{"compound": "rock-salt PbTe", "method": "derived from HSE06 and from an estimate of the branch point (r2SCAN+rVV10)", "shifted charge neutrality level (CNL) relative to the CBM [eV]": -0.674}